weberite-type TaHo₃O₇, at 300 kelvin; DFT (r2SCAN); frequency below which heat is carried (50%) 42 cm-1; frequency below which heat is carried (90%) 176 cm-1
tin(II) telluride (space group Pnma), at 300 kelvin; r2SCAN+rVV10; frequency below which heat is carried (50%) 35 cm-1; frequency below which heat is carried (90%) 110 cm-1
Y5Ge3 (space group P63/mcm), at 300 K; DFT (r2SCAN); frequency below which heat is carried (50%) 65 cm-1; frequency below which heat is carried (90%) 141 cm-1
YBS₃ (space group P2₁/c), at 300 kelvin; DFT (r2SCAN); frequency below which heat is carried (50%) 49 cm-1; frequency below which heat is carried (90%) 128 cm-1
Ba2Ca2Sb2O (space group I4/mmm), at 300 K; r2SCAN+rVV10; frequency below which heat is carried (50%) 44 cm-1; frequency below which heat is carried (90%) 153 cm-1
RhFeF₆ (space group R3̄), at 600 kelvin; r2SCAN+U; frequency below which heat is carried (50%) 73 cm-1; frequency below which heat is carried (90%) 192 cm-1
D0a AlCu₃, at 300 kelvin; DFT (r2SCAN); frequency below which heat is carried (50%) 86 cm-1; frequency below which heat is carried (90%) 144 cm-1
GeSbTe₃ (space group R3̄), at 300 kelvin; r2SCAN+rVV10; frequency below which heat is carried (50%) 26 cm-1; frequency below which heat is carried (90%) 62 cm-1
VSr₃N₃ (space group Cmcm), at 300 kelvin; DFT (r2SCAN); frequency below which heat is carried (50%) 44 cm-1; frequency below which heat is carried (90%) 165 cm-1
TiMg₆O₈ (space group Fm3̄m), at 600 kelvin; DFT (r2SCAN); frequency below which heat is carried (50%) 115 cm-1; frequency below which heat is carried (90%) 347 cm-1
Mo₃FeS₄ (space group P1̄), at 300 kelvin; DFT (r2SCAN); frequency below which heat is carried (50%) 52 cm-1; frequency below which heat is carried (90%) 202 cm-1
SnPdF₆ (space group P3̄1c), at 600 kelvin; DFT (r2SCAN); frequency below which heat is carried (50%) 46 cm-1; frequency below which heat is carried (90%) 129 cm-1
iron(III) bromide (space group R3̄), at 600 kelvin; r2SCAN+U+rVV10; frequency below which heat is carried (50%) 36 cm-1; frequency below which heat is carried (90%) 90 cm-1
terbium oxysulfide (space group P3̄m1), at 300 kelvin; DFT (r2SCAN); frequency below which heat is carried (50%) 71 cm-1; frequency below which heat is carried (90%) 147 cm-1
HgCu₂GeTeSe₃ (space group Cm), at 300 kelvin; r2SCAN+rVV10; frequency below which heat is carried (50%) 22 cm-1; frequency below which heat is carried (90%) 91 cm-1
theta-aluminum oxide, at 300 kelvin; DFT (r2SCAN); frequency below which heat is carried (50%) 145 cm-1; frequency below which heat is carried (90%) 367 cm-1
AlYGeO₅ (space group Pbam), at 600 kelvin; DFT (r2SCAN); frequency below which heat is carried (50%) 87 cm-1; frequency below which heat is carried (90%) 311 cm-1
LiBaBi (space group P63/mmc), at 600 K; r2SCAN+rVV10; frequency below which heat is carried (50%) 44 cm-1; frequency below which heat is carried (90%) 68 cm-1
Ag₂GeTe₃ (space group Cmc2₁), at 300 kelvin; r2SCAN+rVV10; frequency below which heat is carried (50%) 22 cm-1; frequency below which heat is carried (90%) 81 cm-1
AuNa₂KO₂ (space group Pnnm), at 300 kelvin; DFT (r2SCAN); frequency below which heat is carried (50%) 45 cm-1; frequency below which heat is carried (90%) 181 cm-1
Hf3Ni4Sb2As2 (space group I-42m), at 600 K; DFT (r2SCAN); frequency below which heat is carried (50%) 50 cm-1; frequency below which heat is carried (90%) 111 cm-1
Cr₃RbS₅ (space group C2/m), at 300 kelvin; DFT (r2SCAN); frequency below which heat is carried (50%) 85 cm-1; frequency below which heat is carried (90%) 186 cm-1
CdI2-type nickel dioxide, at 300 kelvin; r2SCAN+U+rVV10; frequency below which heat is carried (50%) 170 cm-1; frequency below which heat is carried (90%) 320 cm-1
CrZrTaO6 (space group P42nm), at 300 K; r2SCAN+U; frequency below which heat is carried (50%) 76 cm-1; frequency below which heat is carried (90%) 203 cm-1